crystal  space group  theory  result
La2MnPt9  P4/mmm  DFT-r2SCAN  nearest-neighbour Mn–Pt distance 2.74 angstrom; Pt–Pt nearest-neighbor distance 2.74 angstrom; nearest-neighbour La–Pt distance 2.93 angstrom
NiIn2Se4  P1  r2SCAN+rVV10  nearest-neighbour Ni–Se distance 2.39 angstrom; nearest-neighbour In–Se distance 2.60 angstrom
Sr3Ca12Al  P4/mmm  DFT-r2SCAN  nearest-neighbour Ca–Al distance 3.50 angstrom; Ca–Ca nearest-neighbor distance 3.50 angstrom; nearest-neighbour Sr–Ca distance 3.96 angstrom
Rb2KLuI6  Fm-3m  r2SCAN+rVV10  nearest-neighbour Lu–I distance 2.94 angstrom; nearest-neighbour K–I distance 3.25 angstrom; nearest-neighbour Rb–I distance 4.38 angstrom